PBEsol run on VRh (Cmmm) finished: unit-cell volume (8 atoms) = 105.3 Å³